Simulation summary

Task: estimate the r2SCAN meta-GGA result for yttrium replacing lanthanum in non-crystalline LaAlO₃ (averaged over sites, E_F = E_VBM, μ_Y from hcp Y and μ_La from dhcp La) (remark: the same calculation in HSE06 failed its lab check; a learned potential made the glass).
Answer: formation energy E^f[X^q] at q = +1 -0.29 eV, formation energy E^f[X^q] at q = 0 -0.09 eV and formation energy E^f[X^q] at q = -1 3.94 eV

Q: What does r2SCAN meta-GGA give for indium replacing tantalum in non-crystalline Ta₂O₅ (mean over sites, Fermi level at the valence band's top, against tetragonal In and bcc Ta) (remark: the same calculation in HSE06 failed its lab check; a learned potential made the glass)?
A: The formation energy E^f[X^q] at q = 0 is 7.26 eV, the formation energy E^f[X^q] at q = -1 is 8.70 eV, the formation energy E^f[X^q] at q = -2 is 9.41 eV, the formation energy E^f[X^q] at q = -3 is 13.31 eV and the formation energy E^f[X^q] at q = -4 is 16.54 eV.

Q: What does r2SCAN meta-GGA give for V on La's site in amorphous La2O3 (mean over sites, Fermi level at the valence band's top, against bcc V and double hcp La) (remark: the same calculation in HSE06 failed its lab check; a learned potential made the glass)?
A: The formation energy E^f[X^q] at q = +2 is -2.19 eV, the formation energy E^f[X^q] at q = +1 is -0.09 eV, the formation energy E^f[X^q] at q = 0 is 2.62 eV and the formation energy E^f[X^q] at q = -1 is 5.88 eV.

Q: What does r2SCAN meta-GGA give for Zr on Al's site in amorphous Al2O3 (mean over sites, Fermi level at the valence band's top, against ω-Zr and fcc Al) (remark: the same calculation in HSE06 failed its lab check; a learned potential made the glass)?
A: The formation energy E^f[X^q] at q = +1 is -2.56 eV, the formation energy E^f[X^q] at q = 0 is 1.18 eV and the formation energy E^f[X^q] at q = -1 is 5.28 eV.

Task: estimate the r2SCAN meta-GGA result for Sb on Hf's site in amorphous HfSiO4 (mean over sites, Fermi level at the valence band's top, against rhombohedral Sb and hcp Hf) (remark: the same calculation in HSE06 failed its lab check; a learned potential made the glass).
Answer: formation energy E^f[X^q] at q = +1 6.04 eV, formation energy E^f[X^q] at q = 0 8.02 eV and formation energy E^f[X^q] at q = -1 9.42 eV

Q: What does HSE06 hybrid DFT give for fluorine replacing oxygen in non-crystalline Al₂SiO₅ (average over sites, Fermi level at the valence band maximum, referenced to the F₂ and O₂ molecules) (remark: this method failed its lab check; a learned potential made the glass; HSE06 spreads holes too much in silica; the carrier often lies away from the defect)?
A: The formation energy E^f[X^q] at q = 0 is 2.44 eV.